{"formula": "cubic PdCuAuZn", "sg": "F-43m, cubic", "xc": "r2SCAN meta-GGA", "bare conduction-electron plasma energy E_p [eV]": 8.20, "plasmonic figure of merit −ε′/ε″ at 633 nm": 1.1, "percentage of solar radiation absorbed by an opaque slab [%]": 24, "daylight transmission at 10 nm thickness [%]": 42, "⟨ε_2^inter⟩ (800–2500 nm)": 5.6}
{"formula": "orthorhombic Ge2SiC2", "sg": "Ima2, orthorhombic", "xc": "DFT (PBEsol)", "average volume per atom [Å³ per atom]": 13.2}
{"formula": "trigonal GaSiPS", "sg": "P3m1, trigonal", "case": "at 600 K", "xc": "r²SCAN+rVV10", "ω at 50% κ_ph accumulation (100 nm grains) [cm⁻¹]": 96, "ω at 90% κ_ph accumulation (100 nm grains) [cm⁻¹]": 183}
{"formula": "monoclinic NiPdSn", "sg": "P2_1/m, monoclinic", "xc": "r2SCAN meta-GGA", "bulk modulus K [GPa]": 140}
{"formula": "tetragonal MnNi", "sg": "P4/mmm, tetragonal", "xc": "PET-OMATPES (a learned potential that was trained on r²SCAN), at its own relaxed structure and not DFT's", "remark": "in space group Pm-3m", "formation energy per atom [eV atom⁻¹]": -0.37}
{"formula": "Ba2CeNbO6", "sg": "C2/m", "xc": "r²SCAN+U", "net spin moment [Bohr magnetons per atom]": 0.10}
{"formula": "tetragonal CaAg2TiS4", "sg": "I-42m, tetragonal", "xc": "r2SCAN meta-GGA", "ratio of bulk modulus to shear modulus": 6.01, "longitudinal acoustic velocity [km/s]": 4.15, "transverse elastic wave velocity v_t [km/s]": 1.53, "mean sound velocity v_m [km/s]": 1.74, "Debye temperature (Θ_D) [K]": 179, "κ_L,min [W/(m·K)]": 0.48}
{"formula": "hexagonal EuCdSn", "sg": "P6_3mc, hexagonal", "case": "(0001) facet, outermost layer Eu, subsurface Sn", "xc": "r2SCAN meta-GGA", "work function [eV]": 2.47}
{"formula": "tetragonal Rb4NaNp3O12", "sg": "I4/mmm, tetragonal", "xc": "r²SCAN+U", "number of electrons in occupied 2p states per O atom": 4.6, "VBM-referenced center of mass of the occupied O 2p partial DOS [eV]": -1.98}
{"formula": "monoclinic ordered CuIn0.5Ga0.5TeSe", "sg": "C2, monoclinic", "case": "cadmium interstitial defect", "xc": "the study of a defect (r²SCAN+rVV10, against HSE06's band edges)", "ΔH_f of the defect at E_F = E_VBM + E_g/2 in its most favorable growth limit [eV]": 2.28, "formation energy of the interstitial with the Fermi level at midgap, referenced to the pure element [eV]": 1.62}
{"formula": "monoclinic La2Ni3Si2", "sg": "C2/m, monoclinic", "xc": "r2SCAN meta-GGA", "hyperbolic window width [eV]": 0.00, "⟨ε_2^inter⟩ (800–2500 nm)": 35}
{"formula": "hexagonal BaCo2Si", "sg": "P6_3/mmc, hexagonal", "case": "-3.6% biaxial strain in the (0001) plane", "xc": "DFT-LDA", "remark": "doubtful", "average volume per atom [Å³ per atom]": 17.7}
{"formula": "orthorhombic Mn5Co", "sg": "Cmmm, orthorhombic", "case": "(110) facet, outermost layer half a layer of Mn, subsurface Mn, Mn and Co", "xc": "r2SCAN meta-GGA", "work function [eV]": 3.65}
{"formula": "rhombohedral AuIn2Pd2Sb", "sg": "R-3m, rhombohedral", "xc": "LDA (VWN)", "near-Fermi-level density of states (DOS, window half-width ≈ 0.2 eV) [states/eV per atom]": 0.489}
{"formula": "C15H16O4S", "sg": "P-1", "xc": "r²SCAN+rVV10", "average partial charge on carbon by Bader partitioning [e]": 0.07, "average partial charge on hydrogen by Bader partitioning [e]": 0.05, "average partial charge on oxygen by Bader partitioning [e]": -1.29, "average partial charge on sulfur by Bader partitioning [e]": 3.19}
{"formula": "orthorhombic KAuSe", "sg": "Cmcm, orthorhombic", "case": "selenium-site vacancy", "xc": "DD-RSH-CAM", "remark": "further charges may be stable", "charge-state transition level (+/0) referenced to the VBM [eV]": 0.32, "charge-state transition level (+/0) under the CBM [eV]": 3.18}